compound; symmetry; functional; remark; maximum zone-center phonon frequency (no LO-TO splitting) [cm-1]
W₃Se₂S₄; P3m1; r²SCAN+rVV10; without LO-TO splitting; 435